We ran r²SCAN on NaCl-type thorium nitride and found that its total magnetic moment is 0.00 μB/formula unit. We ran r²SCAN on cubic BiCs₂K in F4̄3m and found that its total magnetic moment is 0.00 μB/formula unit. We ran LAK on tetragonal HfO₄V in P4/nmm (remark: another spin order may be lower) and found that its total magnetic moment is 1.00 μB/formula unit. We ran r2SCAN+rVV10 on triclinic In₇IrSe₂₀ in P1 and found that its magnetic moment per formula unit is 0.00 μB. We ran GGA-PBE on trigonal AlMn₈NbTa₂ in P3m1 and found that its net magnetic moment is 0.00 μB per formula unit. When tetragonal BeMgS₂ in I4̄2d is calculated with r²SCAN, the net magnetic moment is 0.00 μB/formula unit. When monoclinic KMo₂TcTe₃ in P2₁/m is calculated with r2SCAN+rVV10 (remark: the magnetic order is undecided), the magnetic moment is 0.18 μB per formula unit. We ran r2SCANh on chalcopyrite N₂NaP in I4̄2d and found that its net magnetic moment is 0.00 μB per formula unit. When La3Fe2H15 in R3m is calculated with r²SCAN, the magnetic moment per formula unit is 0.00 μB. When cubic Pd₁₂TiY₃ in Im3̄m is calculated with r²SCAN, the net magnetic moment is 0.00 μB/formula unit. We ran r2SCAN+rVV10 on Ni4Pt5 in I4/mmm and found that its magnetic moment is 5.5 μB per formula unit. When cubic PdSr in Fm3̄m is calculated with r2SCAN+rVV10, the magnetic moment is 0.00 μB/formula unit. When rhombohedral Mg₂Mn₃S₂Te₃ in R3m is calculated with HSE (remark: another spin order may be lower), the net moment is 15.0 μB/formula unit. We ran r²SCAN on tetragonal Fe₂MoV₅ in I4/mmm and found that its net moment is 1.03 μB/formula unit. When monoclinic AcNbO₆Ra₂ in C2/m is calculated with GGA-PBEsol, the net moment is 0.00 μB per formula unit. When rhombohedral As₂Ru₃V₂ in R3m is calculated with r²SCAN, the net moment is 2.00 μB/formula unit. We ran AM05 on cubic Fe₂PbRu in Fm3̄m (remark: another spin order may be lower) and found that its total magnetic moment is 5.92 μB/formula unit. We ran r²SCAN on hexagonal FeN₂Nb in P6₃/mmc and found that its net magnetic moment is 0.00 μB per formula unit. When cubic Cr₂Se₄Zn in Fd3̄m is calculated with GGA-PBEsol, the magnetic moment is 5.99 μB per formula unit. We ran r2SCAN-L on tetragonal AlCrFe₂ in P4/mmm (remark: other calculations of this phase find no net moment) and found that its net magnetic moment per formula unit is 1.08 μB. We ran r2SCAN+U on KScV3O5 in P2/m and found that its net moment is 0.00 μB/formula unit. When tetragonal Be₂CoSi in I4̄m2 is calculated with r²SCAN, the magnetic moment per formula unit is 0.00 μB. We ran r²SCAN on tetragonal Ba₂O₉Ta₅ in P4/mmm and found that its net moment is 0.00 μB/formula unit. When rock-salt scandium monosulphide in Fm3̄m is calculated with r2SCAN+rVV10, the net magnetic moment is 0.00 μB per formula unit.